formula; space group; system; method; result
TeF4; P212121; interstitial F; the study of a defect in DD-RSH-CAM (with r2SCAN+rVV10's lattice and size correction); "donor level below the CBM (DD-RSH-CAM) 4.66 eV; acceptor charge transition level (CTL) of the defect above E_V in DD-RSH-CAM 3.72 eV; depth of the deepest CTL from the closest band edge (DD-RSH-CAM functional) 3.72 eV"
TaAlSi38C40; Pmm2; C vacancy; the study of a defect in DD-RSH-CAM (with r2SCAN+rVV10's lattice and size correction); "donor level below the CBM (DD-RSH-CAM) 0.98 eV; acceptor charge transition level (CTL) of the defect above E_V in DD-RSH-CAM 2.24 eV; depth of the deepest C vacancy level from the nearest band edge (DD-RSH-CAM) 0.98 eV"
PdSe; P42/mbc; C(i); the study of a defect in DD-RSH-CAM (with r2SCAN's lattice and size correction); "donor level below the CBM (DD-RSH-CAM) 0.32 eV; depth of the deepest CTL from the closest band edge (DD-RSH-CAM functional) 0.32 eV"
ZnGa2SiN4; Pmn21; C(N); the study of a defect in DD-RSH-CAM (with r2SCAN's lattice and size correction); "donor level below the CBM (DD-RSH-CAM) 3.61 eV; acceptor charge transition level (CTL) of the defect above E_V in DD-RSH-CAM 2.09 eV; depth of the deepest CTL from the closest band edge (DD-RSH-CAM functional) 2.09 eV"